A chromium-on-tin substitution in monoclinic ordered MgSnAs1.5P0.5 in C2, #5 was studied in r2SCAN+rVV10 with HSE06 band edges, where its E_ZPL (hole capture, initial charge -1) equals 1.04 eV, its relaxation energy for hole capture in charge state -1 equals 0.17 eV, its average phonon energy for hole capture in charge state -1 equals 23 meV, its lower bound on the HR factor for hole capture at charge -1 equals 7.4, its classical NMP hole-capture barrier (initial charge state -1) equals 1.12 eV and its free-to-bound emission peak (radiative hole capture, initial q = -1) equals 0.87 eV.
Within r2SCAN+rVV10, gamma-nitrogen (N) is found to have an energy spacing of the two uppermost valence bands of 0.00 eV.
Within r2SCAN, a self-trapped electron in marrite (AgPbAsS3) (remark: the carrier may be free) is found to have an energy gain of the trapped state over the delocalized state of 0.21 eV.
Within r2SCAN, Ti4PtBi2 in I4/mcm is found to have a size of the spin moment per titanium atom with spin-orbit interaction included of 0.79 μB and a total spin magnetic moment with spin-orbit coupling of 4.05 μB per formula unit.
trigonal Sr3PoSe2 in P-3m1, #164 was studied in HSE06, where its computed minimum direct energy gap equals 2.67 eV, its computed band gap including spin-orbit coupling equals 1.40 eV and its computed lowest direct bandgap including spin-orbit interaction equals 1.96 eV.
Within r2SCAN, monoclinic TiRhCu in C2/c, #15 is found to have an unscreened Drude plasma energy of 3.18 eV, a minimum Drude plasma frequency over polarization directions of 2.75 eV, an energy of the lowest plasmon mode of 12.28 eV, a solar absorptance at zero transmittance of 45 %, a VLT (10 nm film) of 15 % and a hyperbolic window width of 0.00 eV.
Within r2SCAN+rVV10, P21 Te2O5(001) on P-3m1 CaMg2Sb2(0001) is found to have an interface separation energy of 0.836 J m⁻², a shortest interfacial contact distance of 1.94 Å and an interface dipole potential of 1.09 eV.
TiTaN in P3m1 was studied in PBEsol + SOC, where its a-axis plasma energy equals 2.7 eV and its ωp (E ∥ c) equals 3.5 eV.